First-principles data

Calculations on Ca2ICl3 (space group Cm) with r2SCAN+D3(BJ) yield an average bond length from I to its 3 closest atoms of 3.106 Å and an average bond length from Cl to its 3 closest atoms of 2.751 Å.